Calculated properties

formula; symmetry; method; energy relative to the P3121 structure [meV/atom]
beta-cristobalite SiO2; I-42d; non-SCC DFTB (tight binding); 1.14